Computed values

* ScNi₄Be₈ (I4/mmm): r2SCAN unit cell volume 248.3 Å³, number of formula units Z 2, volume per atom 9.550 Å³
* V₂Pd₄Au₃ (Immm): r2SCAN unit cell volume 280.1 Å³, number of formula units Z 2
* Y₂HfTiO₇ (Cm): PBEsol unit cell volume 335.4 Å³, number of atoms in the cell 22, volume per atom 15.25 Å³
* ScAlO3 (R32): PET-OMAD-S (machine-learned potential) unit cell volume (hexagonal axes, Z = 6) 301.3 Å³
* Y₄Cu₂In₅ (P2/m): r2SCAN unit cell volume (Z = 1) 263.1 Å³
* BaSn2S5 (Pccn): vdW-DF2 unit cell volume (32 atoms) 903.4 Å³
* ferroelectric KH₂PO₄: r2SCAN unit cell volume 775.0 Å³, number of formula units Z 8, volume per atom 12.11 Å³
* Zn₂Ni₃Si (R3̄m): LDA unit cell volume (hexagonal axes) 208.1 Å³, number of formula units Z 3
* InTa4S8 (R3m): r2SCAN unit cell volume (hexagonal axes, 39 atoms) 783.1 Å³
* RbYBe₂Br₈ (R3̄): r2SCAN+rVV10 unit cell volume (hexagonal axes, 36 atoms) 1040 Å³
* Sr₂PdSe (R3̄m): r2SCANh unit cell volume (hexagonal axes, Z = 3) 365.0 Å³
* MgHf₂Nb₃N₆ (C2/m): r2SCAN unit cell volume (24 atoms) 262.1 Å³
* TlPS₃ (Immm): r2SCAN unit cell volume (20 atoms) 511.8 Å³, volume per atom 25.59 Å³
* LaPtGe2Al (I4mm): SevenNet-l3i5 (machine-learned potential) unit cell volume (10 atoms) 205.4 Å³
* Ag₂SrSiS₄ (I4̄2m): r2SCAN unit cell volume (16 atoms) 351.4 Å³
* MnPd₂F₆ (C2/m): r2SCANh unit cell volume 247.0 Å³, number of formula units Z 2, volume per atom 13.72 Å³